Ge₃Se₂I₂ [C2/m] by r2SCAN+rVV10 -> electron mass (along b) 0.15 m_e, electron mass (at 4° from a) 0.18 m_e, electron mass (at 4° from the normal to the ab plane) 8.4 m_e
La₂YScSb₄ [P2/m] by r2SCAN+rVV10 -> elastic constant (C11) 107 GPa, elastic constant (C12) 32.5 GPa, elastic constant (C13) 46.3 GPa, elastic constant (C22) 108 GPa, elastic constant (C23) 46.7 GPa, elastic constant (C33) 93.3 GPa
Sr₃TaO₅ [P2₁] by r2SCAN -> volume 16.1 Å³/atom
W₂MoGeC₄ [P3m1] by r2SCAN-L -> volume 12.7 Å³/atom
Pt₉Cu₂Ag [P4/mmm] by r2SCAN (remark: metallic, and in good metals electrons carry most of the heat) -> bulk over shear modulus 3.33, longitudinal sound speed 4.23 km/s, transverse sound speed 1.96 km/s, mean sound speed 2.20 km/s, Debye temperature 267 K, minimum lattice thermal conductivity 0.75 W/(m K)
LaAgO3 [Pbcm], at 300 K by r2SCAN -> frequency below which heat is carried (50%) 48 cm-1, frequency below which heat is carried (90%) 126 cm-1
CaY₅Sb₆ [C2/m] by r2SCAN+rVV10 -> volume 29.9 Å³/atom
Pnma GdScO3(110) on P63/mmc MoS2(0001) by r2SCAN+rVV10 -> work of separation 0.420 J/m², shortest distance across 2.98 Å, interface dipole -0.417 eV